r2SCAN+rVV10 run on monoclinic tantalum trisulfide [P21/m] finished: unit cell volume = 144.4 Å³, number of atoms in the cell = 8
HSE06 run on monoclinic ordered B2CSe0.75S0.25 [C2] finished: volume of the conventional unit cell (32 atoms) = 302.8 Å³
PBE run on PtPd [R-3m] finished: volume of the conventional unit cell (hexagonal axes, Z = 6) = 185.1 Å³
HISS+SOC run on monoclinic Sn3Si5GeC3 [Cm] finished: unit cell volume (24 atoms) = 427.2 Å³
EAM (force field) run on cubic iron palladium [Pm-3m] (remark: not the ground state) finished: unit cell volume (Z = 1) = 26.29 Å³
MS2 run on 1T-titanium diselenide [P-3m1] finished: unit cell volume = 69.15 Å³, number of atoms in the cell = 3
PBEsol run on monoclinic Cu2CdGeTe2Se2 [C2] finished: unit-cell volume (Z = 2) = 402.7 Å³, volume per atom = 25.17 Å³
MACE-MPA-0+D3(BJ) (machine-learned potential) run on tetragonal CsPbFBr2 [P4/mmm] finished: volume of the conventional unit cell (5 atoms) = 177.6 Å³
r2SCAN run on orthorhombic Ba2Sc2Te5 [Immm] finished: cell volume V = 1220 Å³, number of atoms in the cell = 36
r2SCAN run on orthorhombic Na2CoO3 [Cmme] finished: conventional cell volume (Z = 4) = 378.2 Å³
r2SCAN run on HfBe [Cmcm] finished: volume of the conventional unit cell (Z = 4) = 124.1 Å³
TM run on ZrNbCN [Pmma] finished: unit cell volume (8 atoms) = 92.58 Å³